Calculated properties

Task: estimate the HSE06 result for Sc3CP (#63).
Answer: volume of the conventional unit cell (Z = 4) 330.8 Å³

Task: estimate the PBEsol result for Al4PAsSb2 (#160).
Answer: conventional cell volume (hexagonal axes) 608.2 Å³ and number of formula units Z 3

Q: What does PBEsol give for VCo2Al (Fm-3m)?
A: The conventional cell volume (Z = 4) is 183.8 Å³ and the volume per atom is 11.49 Å³.

Q: What does LDA give for ordered Mo0.5W0.5S2 (#164)?
A: The unit cell volume is 205.3 Å³ and the number of atoms in the cell is 12.

Q: What does GFN1-xTB (tight binding) give for GeSi2C3 (#186)?
A: The unit cell volume (12 atoms) is 139.3 Å³.

Q: What does PBEsol give for PtInSn (#216)?
A: The unit cell volume (Z = 4) is 262.5 Å³.

Task: estimate the r2SCAN result for CsTl2TaO4 (#8).
Answer: volume of the conventional unit cell 371.6 Å³ and number of formula units Z 2

Q: What does r2SCAN+D4 give for C15 CePt2?
A: The volume of the unit cell is 463.2 Å³, the number of formula units Z is 8 and the volume per atom is 19.30 Å³.

Q: What does PBE+D3(BJ) give for VSe2 (vanadium diselenide) (#164)?
A: The unit-cell volume (Z = 1) is 56.39 Å³.

Q: What does r2SCAN+D3(BJ) give for Sr4GeSeI2 (#10)?
A: The cell volume V (Z = 1) is 287.6 Å³.

Q: What does r2SCAN give for YNb2V4Sn6 (#21)?
A: The volume of the conventional unit cell is 506.6 Å³ and the number of formula units Z is 2.

Task: estimate the MS0 result for HgIn4P4Te (#160).
Answer: cell volume (hexagonal axes, 30 atoms) 821.9 Å³

Q: What does PBEsol give for Zr2Ti2Pt3Si5 (#5)?
A: The volume of the unit cell is 377.2 Å³ and the number of atoms in the cell is 24.

Task: estimate the MACE-MPA-0 (machine-learned potential) result for MoRu (#221).
Answer: unit-cell volume 29.97 Å³, number of atoms in the cell 2 and volume per atom 14.99 Å³

Task: estimate the HSE06 result for SrPb3O4 (#107).
Answer: unit cell volume 346.6 Å³ and number of formula units Z 2

Q: What does PBEsol give for Fr5HF4 (#87)?
A: The volume of the unit cell is 578.0 Å³, the number of formula units Z is 2 and the volume per atom is 28.90 Å³.

Task: estimate the PET-MAD-S 1.6 (machine-learned potential) result for SrPd2SnP (#42).
Answer: cell volume (20 atoms) 416.0 Å³

Task: estimate the PBEsol result for Ba2Sr2LiZn (Amm2).
Answer: cell volume (12 atoms) 491.4 Å³

Q: What does r2SCAN+rVV10 give for Y2SnTe4 (#123)?
A: The conventional cell volume is 234.5 Å³ and the number of formula units Z is 1.

Q: What does r2SCAN-L give for Na2ZnGe2S6 (#9)?
A: The cell volume is 1018 Å³, the number of formula units Z is 4 and the volume per atom is 23.13 Å³.

Q: What does PBE give for Fe2Co21B6 (Fm-3m)?
A: The unit-cell volume (116 atoms) is 1130 Å³.

Q: What does r2SCAN give for KIn(CN2)2 (#166)?
A: The unit cell volume (hexagonal axes, Z = 3) is 348.0 Å³.

Q: What does PET-MAD-S 1.6 (machine-learned potential) give for RbSrH2F (#123)?
A: The volume of the unit cell is 108.5 Å³ and the number of atoms in the cell is 5.

Task: estimate the HSE06+D3 result for CrTe16Se7O56 (#8).
Answer: unit-cell volume (160 atoms) 2397 Å³

Q: What does HSE06 give for Sc3Ga2Al2N7 (#160)?
A: The unit cell volume (hexagonal axes) is 413.9 Å³, the number of atoms in the cell is 42 and the volume per atom is 9.854 Å³.

Task: estimate the r2SCAN result for Na3Li2SbO5 (#12).
Answer: volume of the unit cell (22 atoms) 258.7 Å³

Task: estimate the r2SCAN result for Sc7ZrN8 (Fm-3m).
Answer: volume of the unit cell 732.2 Å³, number of formula units Z 4 and volume per atom 11.44 Å³

Q: What does PBE give for Ag2SrTa2Te7 (#139)?
A: The unit cell volume (24 atoms) is 752.6 Å³ and the volume per atom is 31.36 Å³.

Q: What does r2SCAN give for Sr2MgPt3Zn4 (#115)?
A: The unit cell volume (10 atoms) is 200.4 Å³.

Task: estimate the LDA result for CsCl-type RhIn.
Answer: conventional cell volume 31.75 Å³, number of formula units Z 1 and volume per atom 15.87 Å³

Q: What does MACE-MPA-0 (machine-learned potential) give for SnGe (#216)?
A: The volume of the unit cell is 227.8 Å³ and the number of formula units Z is 4.

Q: What does PBEsol give for Pd3Al (#127)?
A: The volume of the conventional unit cell is 228.4 Å³ and the number of formula units Z is 4.